Na2Sb2(C2O4)F6 [C2/c]
functional: DFT (r2SCAN)
total spin moment: 0.00 μB/formula unit

K4MoO4(SO4) [F222]
functional: DFT (r2SCAN)
total magnetic moment: 0.00 μB/formula unit

CeRuSnH2 [P63/mmc]
functional: DFT (r2SCAN)
magnetic moment: 0.00 μB per formula unit

Cs2W2O7 [P-3m1]
functional: DFT (r2SCAN)
total magnetic moment per formula unit: 0.00 μB

Ni3AlAg2Cu9 [Cm]
functional: HISS
remark: another spin order may be lower
total magnetic moment: 2.74 μB per formula unit

Rb6I2BrCl2 [C2/m]
functional: r2SCAN+rVV10
magnetic moment: 1.0 μB/formula unit

U2Zr2C3N [R-3m]
functional: DFT (r2SCAN)
remark: the magnetic order is undecided
magnetic moment per formula unit: 0.57 μB

PH3F2 [P63/mmc]
functional: r2SCAN+D4
total magnetic moment: 0.00 μB/formula unit

CaIn7Sn [Cm]
functional: DFT (r2SCAN)
total magnetic moment per formula unit: 0.00 μB

Ho2Ni3Si5 [Ibam]
functional: DFT (r2SCAN)
remark: 4f moments left out
magnetic moment: 0.00 μB/formula unit

D022-TiGa3
functional: r2SCAN+rVV10
magnetic moment per formula unit: 0.00 μB

HfSnO4 [P-421m]
functional: hybrid DFT (HSE06)
total spin moment per formula unit: 0.00 μB

Mg5RhPd5Pb [I-4m2]
functional: DFT (r2SCAN)
net magnetic moment: 0.00 μB/formula unit

RaPdZn [P-6m2]
functional: DFT (r2SCAN)
net magnetic moment: 0.00 μB per formula unit

Mg2BeAsBr3 [P-3m1]
functional: DFT (r2SCAN)
magnetic moment: 0.00 μB per formula unit

Ca4Mn3O9 [Imm2]
functional: r2SCAN+U
net moment per formula unit: 0.00 μB

CsEuMgS3 [Cmcm]
functional: r2SCAN+rVV10
magnetic moment: 6.0 μB per formula unit

MnIrGa [I4mm]
functional: DFT (PBEsol)
remark: not the ground state
magnetic moment: 1.29 μB per formula unit

LiSc2Al3 [P-3m1]
functional: DFT (PBE)
total spin moment: 0.00 μB/formula unit

LaCu3Ni4O12 [Im-3]
functional: DFT (r2SCAN)
total spin moment: 4.0 μB per formula unit

La2S [R-3m]
functional: DFT (r2SCAN)
magnetic moment: 0.00 μB/formula unit

Co5RuGe2Si [Amm2]
functional: DFT (PBEsol)
remark: another spin order may be lower
net magnetic moment: 5.01 μB per formula unit

KCa2Ta3O10 [P-1]
functional: DFT (r2SCAN)
net magnetic moment: 0.00 μB/formula unit

LaOsAl4Si2 [P4/mmm]
functional: DFT (PBE)
total spin moment: 0.00 μB/formula unit

Mg4Ag3 [I4/mmm]
functional: DFT (r2SCAN)
magnetic moment: 0.00 μB per formula unit

Ba2GeTe4 [Ama2]
functional: hybrid DFT (HSE06)
magnetic moment per formula unit: 0.00 μB

AlF3 [P41212]
functional: DFT (r2SCAN)
net moment: 0.00 μB/formula unit

GeOsS [Pmn21]
functional: r2SCAN+rVV10
total magnetic moment: 0.00 μB per formula unit

LiAuBi [F-43m]
functional: DFT (r2SCAN)
magnetic moment per formula unit: 0.00 μB

Na2TiPoO6 [R-3]
functional: DFT (r2SCAN)
magnetic moment per formula unit: 0.00 μB

K2FeIO6 [P-3m1]
functional: DFT (r2SCAN)
net magnetic moment: 0.00 μB per formula unit

Cu6ZnAl [Fm-3m]
functional: DFT (r2SCAN)
net magnetic moment: 0.00 μB/formula unit